CrTaF$_6$ in No. 225 was studied in HSE06, where its net magnetic moment equals 0.62 μB/atom. Within PBEsol, V$_2$Ni$_3$Pd$_3$ in No. 69 (fixed V$_2$Pd$_3$Au$_3$ cell) is found to have a net magnetic moment of 0.30 μB/atom. gallium antimonate in No. 18 was studied in r²SCAN+rVV10, where its net magnetic moment equals 0.00 μB/atom. Within r2SCAN, Ra$_2$CaReO$_6$ in No. 225 is found to have a net magnetic moment of 0.10 μB/atom. Within PBEsol+U, tetragonal bismuth ferrite (uniaxially strained by -1.2% along [110]) is found to have a net magnetic moment of 0.00 μB/atom. Experimentally, BiFeO3 (perovskite) has a saturation moment per atom of 0.01 μB (in a saturating field, 5 K, weak ferromagnetism of canted antiferromagnet, epitaxial film, SQUID magnetometry). EuRu$_4$P$_{12}$ in No. 204 was studied in r2SCAN, where its net magnetic moment equals 0.40 μB/atom. Experiment gives EuRu4P12 (Im-3) a saturation moment per atom of 0.35 μB (filled skutterudite, single crystal, 2 K, near saturation at 0.3 T). Within r2SCAN, Hf$_{36}$AlSn$_{18}$P$_{17}$ in No. 164 is found to have a net magnetic moment of 0.00 μB/atom. K2PbCoO4 in I-4 was studied in r²SCAN+U, where its net magnetic moment equals 0.38 μB/atom.